First-principles data

crystal & space group & system & expt. & method & remark & result \\
\hline
tungstenite (tungsten disulfide) & P6$_3$/mmc & +0.75% biaxial strain parallel to (0001) & unstrained WS2 (P63/mmc): smallest direct gap = 2.0 eV (300 K, A exciton transition energy, exciton binding not added) & vdW-DF & - & calculated E$_g$ (direct) 1.565 eV \\
Y$_2$Pt$_4$ZnSi$_3$ & P-4m2 & - & - & r²SCAN & - & (ρλ)_max (worst transport axis) 29.4 ×10⁻¹⁶ Ω m² \\
TaPt2Al5 & I4/mmm & - & - & MACE-MPA-0 (machine-learned potential) & without LO-TO splitting & highest optical phonon frequency at Γ 324 1/cm \\
La$_2$PtSe & P6$_3$/mmc & - & - & r²SCAN+rVV10 & - & d$_{NN}$(La–Pt) 2.95 Å; d$_{NN}$(La–Se) 3.18 Å \\
AgAuF$_5$ & P-1 & - & - & GW (G0W0 from r²SCAN) & - & calculated lowest direct bandgap 2.07 eV; renormalisation factor Z at the valence-band maximum 0.65; spectral weight of the quasiparticle peak at the CBM 0.63 \\
orthorhombic Zr$_{2}$GaSrN$_{4}$ & Cmcm & - & - & r²SCAN & - & light transmittance τ$_v$ of a 10 nm layer 58 %; width of the photon-energy range with hyperbolic dispersion 0.98 eV; average interband ε₂ between 800 and 2500 nm 1.8 \\
ordered Si$_{0.75}$Ge$_{0.25}$S$_{1.5}$Se$_{0.5}$ & P1 & - & - & HSE06+D3(BJ) & - & cell volume per atom 24.5 Å³/atom \\
TlPbBiS$_3$ & P2$_1$/m & - & - & r²SCAN+rVV10 & - & V$_{zz}$(Tl) -6.86 ×10²¹ V/m²; Tl-site field-gradient asymmetry parameter 0.06; V$_{zz}$(Pb) -6.45 ×10²¹ V/m²; Pb-site field-gradient asymmetry parameter 0.77; V$_{zz}$(Bi) 2.65 ×10²¹ V/m²; Bi-site field-gradient asymmetry parameter 0.73 \\
Ba3MnPuS6 & R-3c & - & - & r²SCAN+rVV10 & - & number of 5p electrons per barium atom in filled states 6.0; E$_F$-referenced center of mass of the occupied Ba 5p partial DOS -12.85 eV; number of 3d electrons per manganese atom in filled states 5.3; E$_F$-referenced center of mass of the occupied Mn 3d partial DOS -3.19 eV; number of 6d electrons per plutonium atom in filled states 2.4; number of 5f electrons per plutonium atom in filled states 5.1 \\
beta-cadmium oxalate & - & - & - & HSE & - & high-frequency dielectric constant 2.83; index of refraction (n) 1.68; linear birefringence 0.257; sub-bandgap reflectance 0.065; optical polarizability 7.47 Å³ per formula unit \\
Ti$_4$SiN$_3$ & P6$_3$/mmc & - & - & r²SCAN & - & D$_{calc}$ 4.99 g/cm^3; energy relative to the most stable decomposition products 32 meV atom⁻¹; atomisation energy per atom 6.34 eV per atom; density of states at the Fermi level 0.45 per eV per atom \\
ScHf$_5$ & P-62m & - & - & r²SCAN & - & exothermicity of the reaction with Mg(s) 0.07 eV per Mg atom; first-step mass gain due to Mg uptake 1.7 % \\
Fe$_2$Co$_5$Si & Pbam & - & - & r²SCAN & metallic, and in good metals electrons carry most of the heat & bulk-to-shear modulus ratio 2.28; longitudinal elastic wave velocity (v$_l$) 6.21 km/s; v$_t$ 3.27 km/s; average acoustic velocity 3.66 km/s; Debye temp. 490 K; minimum lattice thermal conductivity 1.4 W/(m·K) \\
RbAgSe & P6$_3$/mmc & - & - & PET-MAD-S 1.6 (machine-learned potential) & - & softest optical mode frequency at q = 0 (negative if unstable) 43.08 1/cm \\
amorphous Al2O3 & - & interstitial Ag & - & HSE & this method missed its lab check; a learned potential made the glass; only 2 of 6 sites gave a value & σ[ε$_{vert}$(+1→0) − E$_{VBM}$] over sites 0.04 eV \\
TaNi$_6$Sn & P4/mmm & -2% biaxial strain parallel to (110) & - & PET-OMat-S (machine-learned potential) & - & cell volume per atom 12.4 Å³/atom \\